First-principles data

formula, symmetry, theory, result
K3SmTb2O6, "C2/m, No. 12", r²SCAN, minimum terbium–oxygen bond distance d_min 2.32 Å; minimum samarium–oxygen bond distance d_min 2.36 Å; minimum potassium–oxygen bond distance d_min 2.77 Å
La3Au2Ge4, "C2/m, No. 12", r²SCAN, shortest Ge–Ge distance 2.51 Å; minimum gold–germanium bond distance d_min 2.53 Å; minimum lanthanum–germanium bond distance d_min 3.20 Å
BaZnF6, "R-3m, No. 166", r²SCAN, minimum zinc–fluorine bond distance d_min 1.87 Å; minimum barium–fluorine bond distance d_min 2.80 Å
HfNiPtCu, "I-4m2, No. 119", r²SCAN, minimum hafnium–nickel bond distance d_min 2.72 Å; minimum hafnium–platinum bond distance d_min 2.72 Å; minimum nickel–copper bond distance d_min 2.72 Å
AgAs2, P21/c, r²SCAN, shortest As–As distance 2.44 Å; minimum silver–arsenic bond distance d_min 2.58 Å
Y2TiPt2In3, "Amm2, No. 38", r²SCAN, minimum titanium–platinum bond distance d_min 2.69 Å; minimum platinum–indium bond distance d_min 2.86 Å; minimum yttrium–platinum bond distance d_min 2.94 Å
AuICl6, "P-1, No. 2", r²SCAN+rVV10, minimum gold–chlorine bond distance d_min 2.29 Å; minimum iodine–chlorine bond distance d_min 2.48 Å
Ti2NbMo, "F-43m, No. 216", r²SCAN, minimum titanium–molybdenum bond distance d_min 2.80 Å; minimum titanium–niobium bond distance d_min 2.80 Å; shortest Ti–Ti distance 2.80 Å
TaHTeSe, R3m, r²SCAN+rVV10, minimum tantalum–hydrogen bond distance d_min 2.03 Å; minimum tantalum–selenium bond distance d_min 2.64 Å; minimum hydrogen–tellurium bond distance d_min 2.77 Å
Y5SiBi2, Pnma, r²SCAN+rVV10, minimum yttrium–silicon bond distance d_min 2.84 Å; minimum yttrium–bismuth bond distance d_min 3.16 Å
Ti2Mn, "I4/mmm, No. 139", r²SCAN, minimum titanium–manganese bond distance d_min 2.56 Å
Ta2RhAu, P4/mmm, r²SCAN, minimum tantalum–rhodium bond distance d_min 2.77 Å; shortest Au–Au distance 2.84 Å
MnF5, "P2_1, No. 4", r²SCAN+rVV10, minimum manganese–fluorine bond distance d_min 1.68 Å
ScOBr, Pmmn, r²SCAN+rVV10, minimum scandium–oxygen bond distance d_min 2.07 Å; minimum scandium–bromine bond distance d_min 2.65 Å
TlCoZrS3, "P2_1/m, No. 11", r²SCAN, minimum cobalt–sulfur bond distance d_min 2.28 Å; minimum zirconium–sulfur bond distance d_min 2.51 Å; minimum thallium–sulfur bond distance d_min 3.13 Å
LaFe, "R-3m, No. 166", r²SCAN+rVV10, shortest Fe–Fe distance 2.46 Å; minimum lanthanum–iron bond distance d_min 2.93 Å